DFT results

With HSE06+D3, we obtain for NaLiTe (Pnma, #62) a magnetic moment per formula unit of 0.00 μB.
With DFT (r2SCAN), we obtain for V₄InC₂As (P6̄m2, #187) a magnetic moment per formula unit of 0.00 μB.